First-principles data

| Compound | Space group | Functional | Remark | Result |
|---|---|---|---|---|
| Zr2VS4Te2 | Cm | HSE03 | another spin order may be lower | magnetic moment per formula unit 1.72 μB |
| InSe | P6_3mc, No. 186 | r²SCAN+rVV10 | - | total magnetic moment per formula unit 0.00 μ_B |
| KBa3Bi4O12 | Pmm2 | r²SCAN+rVV10 | - | net magnetic moment 0.00 μB/formula unit |
| Ag2C3S3 | P-1, No. 2 | r2SCAN | - | magnetic moment per formula unit 0.00 μB |
| Cu2ZnSnS4 | I-4, No. 82 | r2SCAN | - | magnetic moment per formula unit 0.00 μB |
| francisite (BiCu3O2(SeO3)2Cl) | - | revPBE | in its own antiferromagnetic order | total spin moment 0.00 μB/formula unit |
| Th2GeO6 | Ccce, No. 68 | HSE06 | - | net moment 0.00 μB/formula unit |
| Ra2BaAg3P3 | P-62m, No. 189 | r2SCAN | - | magnetic moment 0.00 μB/formula unit |
| Ca2ReOs3 | P6_3/mmc, No. 194 | r2SCAN | the magnetic order is undecided | total magnetic moment 0.73 μB per formula unit |
| Rh7Co | Fm-3m | HISS | not the ground state | magnetic moment 3.45 μB per formula unit |
| wolframite-type ScTaO4 | P2/c, No. 13 | r2SCAN | - | total magnetic moment 0.00 μB per formula unit |
| Sc2Te2S | P-1, No. 2 | r²SCAN+rVV10 | - | net magnetic moment 0.00 μB/formula unit |
| MnGaTaO6 | P4_2nm, No. 102 | r²SCAN+U | - | total spin moment 0.00 μB per formula unit |
| Ti3Ta2NbMn6Ge5Si | Amm2 | r2SCAN | the magnetic order is undecided | magnetic moment per formula unit 0.00 μB |
| CaMnF6 | R-3m, No. 166 | LDA+U | another spin order may be lower | net magnetic moment 3.00 μB/formula unit |
| K2Cu2MnTe4 | C2/m, No. 12 | r²SCAN+rVV10 | - | total spin moment 3.6 μB per formula unit |
| Gd5Te7 | C2/m, No. 12 | r2SCAN | the magnetic order is undecided | magnetic moment 7.09 μB per formula unit |
| CuNi5Zn2 | I4/mmm, No. 139 | r2SCAN | another spin order may be lower | total magnetic moment 1.85 μB per formula unit |
| Rh2HfIn | Fm-3m | r2SCAN | - | total magnetic moment per formula unit 0.46 μ_B |
| TlCu6S4 | I4/mmm, No. 139 | r2SCAN | - | total magnetic moment 0.00 μB/formula unit |
| epsilon-HfH2 | I4/mmm, No. 139 | r2SCAN | - | magnetic moment 0.00 μB per formula unit |
| AgAlGeSe4 | I-4 | r2SCAN | - | net magnetic moment 0.00 μB per formula unit |
| Y2ScMg | P4mm | r2SCAN | - | net moment per formula unit 0.06 μB |
| SnSiO4 | Pbcn, No. 60 | r²SCAN+rVV10 | - | total spin moment per formula unit 0.00 μB |